Compound & Space group & Method & Result \\
\hline
La$_{3}$YZr$_{4}$O$_{14}$ & R$\bar{3}$m & SevenNet-0+D3(BJ) (machine-learned potential) & volume of the conventional unit cell (hexagonal axes, Z = 3) 934.4 Å³; volume per atom 14.16 Å³ \\
Th4Ni3Pt & Pmc21 & r2SCAN & unit-cell volume 359.0 Å³; number of formula units Z 2 \\